Computed values

r²SCAN + spin-orbit coupling predicts that cobalt triantimonide skutterudite (remark: The undoped crystal's own electrons and holes change the coefficient by 10 μV/K or more up to 10¹⁸ per cm³ at 600 K and up to 10¹⁹ at 900 K, and the second set's often at heavier doping and lower temperature too. Those values hang on the gap, and on giving electrons and holes the same relaxation time. HSE06 gives these bands a gap of 0.65 eV) has an intrinsic Seebeck coefficient at 300 K with DOS scattering of 642 μV K⁻¹, an intrinsic Seebeck coefficient at 600 K with DOS scattering of 283 μV K⁻¹ and an intrinsic Seebeck coefficient at 900 K with DOS scattering of 189 μV K⁻¹.
HSE06 + spin-orbit coupling predicts that Hg4Te3Se (space group Pmn21) has an intrinsic Seebeck coefficient at 300 K with DOS scattering of -108 μV K⁻¹, an intrinsic Seebeck coefficient at 600 K with DOS scattering of -85 μV K⁻¹ and an intrinsic Seebeck coefficient at 900 K with DOS scattering of -72 μV K⁻¹.
HSE06 + spin-orbit coupling gives ZnSc2S4 thiospinel an intrinsic Seebeck coefficient at 900 K with DOS scattering of -831 μV K⁻¹.
HSE06 + spin-orbit coupling predicts that Ba2ZrTaS6 (space group P21/c, No. 14) has an intrinsic Seebeck coefficient at 300 K with DOS scattering of -4 μV K⁻¹, an intrinsic Seebeck coefficient at 600 K with DOS scattering of -8 μV K⁻¹ and an intrinsic Seebeck coefficient at 900 K with DOS scattering of -11 μV K⁻¹.
HSE06 + spin-orbit coupling gives cinnabar-type mercury telluride an intrinsic Seebeck coefficient at 600 K with DOS scattering of -714 μV K⁻¹ and an intrinsic Seebeck coefficient at 900 K with DOS scattering of -463 μV K⁻¹.
HSE06 + spin-orbit coupling predicts that PbTe2 (space group Pa-3) has an intrinsic Seebeck coefficient at 300 K with DOS scattering of -53 μV K⁻¹, an intrinsic Seebeck coefficient at 600 K with DOS scattering of -44 μV K⁻¹ and an intrinsic Seebeck coefficient at 900 K with DOS scattering of -3 μV K⁻¹.
HSE06 + spin-orbit coupling gives Ba2GeTe2S2 (space group P21/m, No. 11) an intrinsic Seebeck coefficient at 900 K with DOS scattering of -95 μV K⁻¹.
r²SCAN + spin-orbit coupling predicts that FePS (space group P21/c) (remark: The undoped crystal's own electrons and holes change the coefficient by 10 μV/K or more up to 10¹⁹ per cm³ at 600 K and up to 10²⁰ at 900 K, and the second set's often at heavier doping and lower temperature too. Those values, of which some even have their sign reversed, hang on the gap, and on giving electrons and holes the same relaxation time. r2SCAN usually makes a gap too narrow) has an intrinsic Seebeck coefficient at 600 K with DOS scattering of -427 μV K⁻¹ and an intrinsic Seebeck coefficient at 900 K with DOS scattering of -306 μV K⁻¹.
HSE06 + spin-orbit coupling gives BiInSe2 (space group R3m, No. 160) an intrinsic Seebeck coefficient at 300 K with DOS scattering of 10 μV K⁻¹, an intrinsic Seebeck coefficient at 600 K with DOS scattering of -28 μV K⁻¹ and an intrinsic Seebeck coefficient at 900 K with DOS scattering of -37 μV K⁻¹.
r²SCAN + spin-orbit coupling gives HoCuGe (space group P63/mmc, No. 194) (remark: The undoped crystal's own electrons and holes change the coefficient by 10 μV/K or more up to 10²¹ per cm³ at 300 K, up to 10²¹ at 600 K and up to 10²¹ at 900 K, and the second set's often at heavier doping and lower temperature too. Those values, of which some even have their sign reversed, hang on the overlap, and on giving electrons and holes the same relaxation time. r2SCAN can close a real gap. In the DFT code and without spin-orbit coupling, HSE06 gives these bands no gap) an intrinsic Seebeck coefficient at 300 K with DOS scattering of 33 μV K⁻¹, an intrinsic Seebeck coefficient at 600 K with DOS scattering of 43 μV K⁻¹ and an intrinsic Seebeck coefficient at 900 K with DOS scattering of 45 μV K⁻¹.
r²SCAN + spin-orbit coupling gives Cu2HgSnSe2S2 (space group Fmm2, No. 42) (remark: The undoped crystal's own electrons and holes change the coefficient by 10 μV/K or more up to 10¹⁹ per cm³ at 300 K, up to 10²⁰ at 600 K and up to 10²⁰ at 900 K, and the second set's often at heavier doping and lower temperature too. Those values, of which some even have their sign reversed, hang on the gap, and on giving electrons and holes the same relaxation time. r2SCAN usually makes a gap too narrow. HSE06 gives these bands a gap of 0.54 eV) an intrinsic Seebeck coefficient at 300 K with DOS scattering of -115 μV K⁻¹, an intrinsic Seebeck coefficient at 600 K with DOS scattering of -74 μV K⁻¹ and an intrinsic Seebeck coefficient at 900 K with DOS scattering of -56 μV K⁻¹.
r²SCAN + spin-orbit coupling gives chalcopyrite In0.5Al0.5As an intrinsic Seebeck coefficient at 900 K with DOS scattering of -700 μV K⁻¹.
r²SCAN + spin-orbit coupling gives AgAsO3 (space group C2/m) (remark: The undoped crystal's own electrons and holes change the coefficient by 10 μV/K or more up to 10¹⁹ per cm³ at 900 K, and the second set's often at heavier doping and lower temperature too. Those values, of which some even have their sign reversed, hang on the gap, and on giving electrons and holes the same relaxation time. r2SCAN usually makes a gap too narrow. HSE06 gives these bands a gap of 1.97 eV) an intrinsic Seebeck coefficient at 600 K with DOS scattering of -695 μV K⁻¹ and an intrinsic Seebeck coefficient at 900 K with DOS scattering of -463 μV K⁻¹.
r²SCAN + spin-orbit coupling predicts that LiGaRh4O8 (space group F-43m, No. 216) (remark: The undoped crystal's own electrons and holes change the coefficient by 10 μV/K or more up to 10¹⁹ per cm³ at 900 K, and the second set's often at heavier doping and lower temperature too. Those values, of which some even have their sign reversed, hang on the gap, and on giving electrons and holes the same relaxation time. r2SCAN usually makes a gap too narrow. HSE06 gives these bands a gap of 2.67 eV; The holes are so heavy that they may hop rather than move in bands, which the calculation assumes) has an intrinsic Seebeck coefficient at 900 K with DOS scattering of -662 μV K⁻¹.
r²SCAN + spin-orbit coupling predicts that NbNiTe5 (space group Cmcm, No. 63) (remark: The undoped crystal's own electrons and holes change the coefficient by 10 μV/K or more up to 10²¹ per cm³ at 300 K, up to 10²¹ at 600 K and up to 10²¹ at 900 K, and the second set's often at heavier doping and lower temperature too. Those values, of which some even have their sign reversed, hang on the overlap, and on giving electrons and holes the same relaxation time. r2SCAN can close a real gap. HSE06 gives these bands no gap) has an intrinsic Seebeck coefficient at 300 K with DOS scattering of 1 μV K⁻¹, an intrinsic Seebeck coefficient at 600 K with DOS scattering of -1 μV K⁻¹ and an intrinsic Seebeck coefficient at 900 K with DOS scattering of -5 μV K⁻¹.
r²SCAN + spin-orbit coupling gives Cs2Pd3Se4 (space group Fmmm, No. 69) (remark: The undoped crystal's own electrons and holes change the coefficient by 10 μV/K or more up to 10¹⁸ per cm³ at 900 K, and the second set's often at heavier doping and lower temperature too. Those values hang on the gap, and on giving electrons and holes the same relaxation time. r2SCAN usually makes a gap too narrow. HSE06 gives these bands a gap of 1.80 eV) an intrinsic Seebeck coefficient at 600 K with DOS scattering of -483 μV K⁻¹ and an intrinsic Seebeck coefficient at 900 K with DOS scattering of -373 μV K⁻¹.
r²SCAN + spin-orbit coupling gives Ca4N2S (space group Cmcm) an intrinsic Seebeck coefficient at 900 K with DOS scattering of -724 μV K⁻¹.
r²SCAN + spin-orbit coupling gives CuGeIrS4 (space group Imma) (remark: The undoped crystal's own electrons and holes change the coefficient by 10 μV/K or more up to 10¹⁹ per cm³ at 900 K, and the second set's often at heavier doping and lower temperature too. Those values, of which some even have their sign reversed, hang on the gap, and on giving electrons and holes the same relaxation time. r2SCAN usually makes a gap too narrow. HSE06 gives these bands a gap of 1.37 eV) an intrinsic Seebeck coefficient at 600 K with DOS scattering of -595 μV K⁻¹ and an intrinsic Seebeck coefficient at 900 K with DOS scattering of -426 μV K⁻¹.
r²SCAN + spin-orbit coupling predicts that KTlO (space group C2/m, No. 12) has an intrinsic Seebeck coefficient at 900 K with DOS scattering of -829 μV K⁻¹.
r²SCAN + spin-orbit coupling gives SrCu2O4 (space group I41/a) (remark: The undoped crystal's own electrons and holes change the coefficient by 10 μV/K or more up to 10¹⁸ per cm³ at 600 K and up to 10¹⁹ at 900 K, and the second set's often at heavier doping and lower temperature too. Those values, of which some even have their sign reversed, hang on the gap, and on giving electrons and holes the same relaxation time. r2SCAN usually makes a gap too narrow. HSE06 gives these bands a gap of 2.30 eV; The holes are so heavy that they may hop rather than move in bands, which the calculation assumes) an intrinsic Seebeck coefficient at 600 K with DOS scattering of -676 μV K⁻¹ and an intrinsic Seebeck coefficient at 900 K with DOS scattering of -425 μV K⁻¹.
r²SCAN + spin-orbit coupling gives Cu2MgTiSe4 (space group I-42m, No. 121) (remark: The undoped crystal's own electrons and holes change the coefficient by 10 μV/K or more up to 10¹⁸ per cm³ at 600 K and up to 10¹⁹ at 900 K, and the second set's often at heavier doping and lower temperature too. Those values hang on the gap, and on giving electrons and holes the same relaxation time. r2SCAN usually makes a gap too narrow. HSE06 gives these bands a gap of 1.71 eV) an intrinsic Seebeck coefficient at 600 K with DOS scattering of -607 μV K⁻¹ and an intrinsic Seebeck coefficient at 900 K with DOS scattering of -355 μV K⁻¹.
r²SCAN + spin-orbit coupling gives K3MnCrO8 (space group R3m, No. 160) (remark: The undoped crystal's own electrons and holes change the coefficient by 10 μV/K or more up to 10¹⁹ per cm³ at 900 K, and the second set's often at heavier doping and lower temperature too. Those values hang on the gap, and on giving electrons and holes the same relaxation time. r2SCAN usually makes a gap too narrow. HSE06 gives these bands a gap of 2.05 eV) an intrinsic Seebeck coefficient at 600 K with DOS scattering of 857 μV K⁻¹ and an intrinsic Seebeck coefficient at 900 K with DOS scattering of 570 μV K⁻¹.
HSE06 + spin-orbit coupling gives Mo3Se4S2 (space group P3m1, No. 156) an intrinsic Seebeck coefficient at 600 K with DOS scattering of -569 μV K⁻¹ and an intrinsic Seebeck coefficient at 900 K with DOS scattering of -409 μV K⁻¹.
r²SCAN + spin-orbit coupling gives Y4N2Te2Se (space group C2/m) (remark: The undoped crystal's own electrons and holes change the coefficient by 10 μV/K or more up to 10¹⁸ per cm³ at 600 K and up to 10¹⁹ at 900 K, and the second set's often at heavier doping and lower temperature too. Those values hang on the gap, and on giving electrons and holes the same relaxation time. r2SCAN usually makes a gap too narrow. HSE06 gives these bands a gap of 1.05 eV) an intrinsic Seebeck coefficient at 600 K with DOS scattering of 275 μV K⁻¹ and an intrinsic Seebeck coefficient at 900 K with DOS scattering of 167 μV K⁻¹.
HSE06 + spin-orbit coupling gives ordered Hg0.5Cd0.5Te (space group P-4m2, No. 115) an intrinsic Seebeck coefficient at 300 K with DOS scattering of -720 μV K⁻¹, an intrinsic Seebeck coefficient at 600 K with DOS scattering of -345 μV K⁻¹ and an intrinsic Seebeck coefficient at 900 K with DOS scattering of -225 μV K⁻¹.
HSE06 + spin-orbit coupling gives AgScTe2 (space group P-3m1, No. 164) an intrinsic Seebeck coefficient at 300 K with DOS scattering of 853 μV K⁻¹, an intrinsic Seebeck coefficient at 600 K with DOS scattering of 434 μV K⁻¹ and an intrinsic Seebeck coefficient at 900 K with DOS scattering of 291 μV K⁻¹.
r²SCAN + spin-orbit coupling gives tantalum nickel selenide (space group Cmcm, No. 63) (remark: The undoped crystal's own electrons and holes change the coefficient by 10 μV/K or more up to 10²⁰ per cm³ at 300 K, up to 10²¹ at 600 K and up to 10²¹ at 900 K, and the second set's often at heavier doping and lower temperature too. Those values, of which some even have their sign reversed, hang on the overlap, and on giving electrons and holes the same relaxation time. r2SCAN can close a real gap) an intrinsic Seebeck coefficient at 600 K with DOS scattering of 14 μV K⁻¹ and an intrinsic Seebeck coefficient at 900 K with DOS scattering of 0 μV K⁻¹.
r²SCAN + spin-orbit coupling gives MgGeSe2 (space group P-3m1, No. 164) (remark: The undoped crystal's own electrons and holes change the coefficient by 10 μV/K or more up to 10¹⁸ per cm³ at 900 K, and the second set's often at heavier doping and lower temperature too. Those values hang on the gap, and on giving electrons and holes the same relaxation time. r2SCAN usually makes a gap too narrow. HSE06 gives these bands a gap of 1.33 eV) an intrinsic Seebeck coefficient at 600 K with DOS scattering of -893 μV K⁻¹ and an intrinsic Seebeck coefficient at 900 K with DOS scattering of -567 μV K⁻¹.
r²SCAN + spin-orbit coupling gives ordered Ba0.2Sr0.8Te (space group I4/mmm, No. 139) an intrinsic Seebeck coefficient at 900 K with DOS scattering of -396 μV K⁻¹.
HSE06 + spin-orbit coupling predicts that tantalum dioxide (space group I41/a, No. 88) has an intrinsic Seebeck coefficient at 900 K with DOS scattering of -593 μV K⁻¹.
r²SCAN + spin-orbit coupling predicts that Sr3Al2As4 (space group C2/c, No. 15) has an intrinsic Seebeck coefficient at 900 K with DOS scattering of 646 μV K⁻¹.
r²SCAN + spin-orbit coupling gives Ag2HgSnSe3S (space group Cm, No. 8) (remark: The undoped crystal's own electrons and holes change the coefficient by 10 μV/K or more up to 10¹⁸ per cm³ at 300 K, up to 10¹⁹ at 600 K and up to 10²⁰ at 900 K, and the second set's often at heavier doping and lower temperature too. Those values, of which some even have their sign reversed, hang on the gap, and on giving electrons and holes the same relaxation time. r2SCAN usually makes a gap too narrow. HSE06 gives these bands a gap of 0.57 eV) an intrinsic Seebeck coefficient at 300 K with DOS scattering of -200 μV K⁻¹, an intrinsic Seebeck coefficient at 600 K with DOS scattering of -100 μV K⁻¹ and an intrinsic Seebeck coefficient at 900 K with DOS scattering of -72 μV K⁻¹.